DFT results

HSE06 gives MgCrRh<sub>2</sub> (space group P4/mmm, no. 123) a theoretical E<sub>g</sub> of 0.0 eV.
LDA predicts that Ag substituting for W in scheelite-type BaWO4 (space group I41/a) (1 in 4) has a net μ<sub>spin</sub> per cell of 2.999 μ_B and a maximum local spin moment of 0.533 μ_B.
PBEsol on HSE06 bands + spin-orbit coupling gives GaAlN<sub>2</sub> (space group Pmmn, no. 59) an isotropic average of the electron mobility at T = 300 K of 532.0 cm2/V·s, an average electron mobility μ<sub>e</sub> parallel to the strain plane at 300 K of 568.7 cm2/V·s, a μ<sub>e</sub>,⊥(300 K) along the strain-plane normal of 458.5 cm2/V·s, a μ<sub>p</sub> at 300 K (isotropic average) of 133.3 cm2/V·s, a ⟨μ<sub>h</sub>⟩ in the strained plane (300 K) of 68.50 cm2/V·s and a p-type carrier mobility at 300 K, perpendicular to the plane of applied strain of 262.8 cm2/V·s. Experimentally, Al0.5Ga0.5N (alloy, P63mc) has an electron mobility of 74 cm²/(V s) (film, 4.4e+18 carriers per cm³, n-type, Si-In co-doped). Experimentally, Al0.5Ga0.5N (alloy, wurtzite, P63mc) has a hole mobility of 2.7 cm²/(V s) (film, 2.2e+17 carriers per cm³, p-type, Mg-doped, on AlN/sapphire template).
r2SCAN gives AlN (space group R3m, no. 160) a u<sub>rms</sub> of Al along c at 298 K of 0.056 Å, a u<sub>rms</sub>,⊥c(Al, 298 K) of 0.055 Å, a u<sub>rms</sub> of N along c at 298 K of 0.058 Å and a u<sub>rms</sub>,⊥c(N, 298 K) of 0.058 Å.
r2SCAN predicts that CaPd<sub>6</sub>Cu<sub>6</sub> (space group Immm, no. 71) has an ε<sub>2</sub> at 0.5 eV excluding the intraband (Drude) term of 82, an ε<sub>2</sub> at 0.75 eV excluding the intraband (Drude) term of 27, an ε<sub>2</sub> at 1 eV excluding the intraband (Drude) term of 21, an ε<sub>2</sub> at 1.25 eV excluding the intraband (Drude) term of 24, an ε<sub>2</sub> at 1.5 eV excluding the intraband (Drude) term of 25 and an ε<sub>2</sub> at 2 eV excluding the intraband (Drude) term of 17.
r2SCAN + spin-orbit coupling gives electron carriers in LaAg<sub>5</sub>F<sub>8</sub> (space group I-4m2, no. 119) a 900 K Seebeck coefficient when doped to 1e+18 carriers per cubic centimeter of -558 μV K⁻¹, a 900 K Seebeck coefficient when doped to 1e+19 carriers per cubic centimeter of -365 μV K⁻¹ and a 900 K Seebeck coefficient when doped to 1e+20 carriers per cubic centimeter of -178 μV K⁻¹.
r2SCAN gives Sc<sub>6</sub>Sb<sub>5</sub>As (space group C2/m, no. 12) an ε<sub>2</sub> at 3 eV excluding the intraband (Drude) term of 14 and an ε<sub>2</sub> at 5 eV excluding the intraband (Drude) term of 7.3.
r2SCAN predicts that K<sub>2</sub>CuCl<sub>2</sub>F<sub>2</sub> (space group Cmce, no. 64) has an energy above the ground-state hull of 0.0 meV atom⁻¹, a cohesion energy of 3.54 eV/atom and a crystallographic density D<sub>x</sub> of 2.96 g/cc.
r2SCAN+rVV10 gives a film of Ni<sub>2</sub>Si (001) [Pnma] on GaAsO<sub>4</sub> (01-12) [P3<sub>1</sub>21] a closest atomic contact across the interface of 1.72 Å and an interfacial dipole of -0.44 eV.
PBEsol+DMFT predicts that MnPt<sub>9</sub>Au<sub>2</sub> (space group P4/mmm, no. 123) has a largest paramagnetic-state d-shell local moment at long times of 4.019 μ_B and a maximum instantaneous local moment of a d shell of 4.122 μ_B.
r2SCAN+rVV10 with HSE06 band edges predicts that WO<sub>3</sub> (001) [P4/nmm] covered by NaMgF<sub>3</sub> (010) [Pnma] has a hole barrier from NaMgF<sub>3</sub> into WO<sub>3</sub> of -0.751 eV and an electron barrier from WO<sub>3</sub> into NaMgF<sub>3</sub> of 7.19 eV.
Boltzmann equation in the hybrid HSE06, with Cd's mass set to 200.6 predicts that Cd3SeS2 (space group Imm2) (temperature: 300, grain: 20, mass of: Cd, mass: 200.6) has a HSE06 mean phonon thermal conductivity κ<sub>ph</sub> from the Boltzmann transport equation for 20 nm grains at 300 K with the mass of one atomic species altered of 1.75 W m⁻¹ K⁻¹.